Simulation summary

Task: estimate the PET-OMat-S+D3(BJ) (machine-learned potential) result for CuNaS (P63/mmc).
Answer: unit-cell volume 100.6 Å³ and number of formula units Z 2

Q: What does LDA give for zinc-blende aluminum arsenide (F-43m)?
A: The unit-cell volume (8 atoms) is 181.1 Å³ and the volume per atom is 22.63 Å³.

Q: What does PET-MAD-S 1.6 (machine-learned potential) give for NaAg2CuI4 (P-42m)?
A: The unit-cell volume (Z = 1) is 278.5 Å³.

Task: estimate the PET-MAD-S 1.6 (machine-learned potential) result for HfTaCN (Pmma).
Answer: unit-cell volume (8 atoms) 91.30 Å³ and volume per atom 11.41 Å³

Task: estimate the r2SCAN+U result for iron uranate (FeUO4) (Pca21).
Answer: unit-cell volume 305.8 Å³, number of formula units Z 4 and volume per atom 12.74 Å³

Q: What does SevenNet-0+D3(BJ) (machine-learned potential) give for orthorhombic bismuth trifluoride?
A: The unit-cell volume (Z = 4) is 214.4 Å³.

Task: estimate the r2SCAN result for CoP2 (P21/c).
Answer: unit-cell volume 155.2 Å³, number of formula units Z 4 and volume per atom 12.93 Å³

Q: What does PET-OMAD-S (machine-learned potential) give for Zr4Ag4Si5Ge3 (I-42m)?
A: The unit-cell volume is 540.9 Å³ and the number of formula units Z is 2.

Task: estimate the r2SCAN result for Co4SrSb12 (Im-3).
Answer: unit-cell volume (Z = 2) 773.5 Å³

Q: What does r2SCAN+U give for Co2Sr2O5 (Cc)?
A: The unit-cell volume (36 atoms) is 479.5 Å³.

Task: estimate the HSE06 result for CaZnSi (P63/mmc).
Answer: unit-cell volume (Z = 2) 128.3 Å³

Task: estimate the r2SCAN result for YAlN2 (Pna21).
Answer: unit-cell volume (Z = 4) 219.4 Å³

Task: estimate the GFN1-xTB (tight binding) result for NbW3Se8 (Pmm2).
Answer: unit-cell volume (Z = 1) 221.7 Å³

Q: What does PBEsol give for WNbO4 (Cmmm)?
A: The unit-cell volume (Z = 2) is 135.6 Å³ and the volume per atom is 11.30 Å³.

Task: estimate the PBEsol result for TaVO4 (Cmc21).
Answer: unit-cell volume 273.8 Å³ and number of atoms in the cell 24

Task: estimate the r2SCAN result for GeSnO4 (P312).
Answer: unit-cell volume 246.8 Å³ and number of formula units Z 2

Q: What does MACE-MPA-0 (machine-learned potential) give for AlAuZr2 (I4/mmm)?
A: The unit-cell volume (8 atoms) is 152.8 Å³ and the volume per atom is 19.10 Å³.

Task: estimate the r2SCAN result for SbTe (Fm-3m).
Answer: unit-cell volume 249.9 Å³, number of formula units Z 4 and volume per atom 31.24 Å³

Task: estimate the PBEsol result for NbGeAs (P4/nmm).
Answer: unit-cell volume 99.78 Å³ and number of atoms in the cell 6

Task: estimate the rev-vdW-DF2 result for PtTaS2Se2 (C2/m).
Answer: unit-cell volume (Z = 2) 261.5 Å³ and volume per atom 21.79 Å³

Task: estimate the PBEsol result for Ga3CaSr2Ge3H3 (R3).
Answer: unit-cell volume (hexagonal axes, Z = 3) 649.2 Å³ and volume per atom 18.03 Å³

Q: What does r2SCAN+rVV10 give for cadmium pyrovanadate (Cd2V2O7) (C2/m)?
A: The unit-cell volume is 305.1 Å³, the number of atoms in the cell is 22 and the volume per atom is 13.87 Å³.

Task: estimate the r2SCAN result for TiCrCN (Cm).
Answer: unit-cell volume (Z = 2) 75.30 Å³

Task: estimate the r2SCAN+U result for Ba2MnB6O12 (R-3).
Answer: unit-cell volume (hexagonal axes, 63 atoms) 742.1 Å³

Task: estimate the CHGNet 0.3.0 (machine-learned potential) result for stishovite (silica).
Answer: unit-cell volume 48.22 Å³ and number of atoms in the cell 6

Q: What does PBEsol give for Ga3InAsSb3 (Pm)?
A: The unit-cell volume is 228.1 Å³ and the number of formula units Z is 1.

Task: estimate the r2SCAN+SOC result for Pt2Zn2Sn (P-3m1).
Answer: unit-cell volume (5 atoms) 88.32 Å³ and volume per atom 17.66 Å³

Task: estimate the SevenNet-l3i5+D3(BJ) (machine-learned potential) result for SnSi2O6 (C222).
Answer: unit-cell volume (18 atoms) 292.7 Å³ and volume per atom 16.26 Å³

Q: What does PBEsol give for Al3Rh2Mo (P4/mmm)?
A: The unit-cell volume is 82.32 Å³ and the number of atoms in the cell is 6.

Task: estimate the rigid-ion Morse (force field) result for scandium aluminate (ScAlO3) (P21/m).
Answer: unit-cell volume (Z = 2) 116.2 Å³

Task: estimate the r2SCAN+rVV10 result for RbRuC3N3 (Fm-3m).
Answer: unit-cell volume 1107 Å³ and number of atoms in the cell 64

Task: estimate the GFN1-xTB (tight binding) result for ordered Sn0.875Ge0.125 (P-43m).
Answer: unit-cell volume 261.2 Å³, number of atoms in the cell 8 and volume per atom 32.65 Å³